DFT results

half-Heusler MgPtSb [F-43m]; r2SCAN meta-GGA; conventional cell volume: 248.7 Å³; number of atoms in the cell: 12
RbTi2(PO4)3 [R-3c]; r²SCAN, at 300 K with vibrations; conventional cell volume (hexagonal axes, Z = 6): 1430 Å³
Hg2Cd2TeSSe2 [Pm, monoclinic]; DFT (PBEsol); conventional cell volume (8 atoms): 232.9 Å³
monoclinic NiRh$_2$S$_4$ [C2/m, #12]; r2SCAN meta-GGA; conventional cell volume: 226.7 Å³; number of formula units Z: 2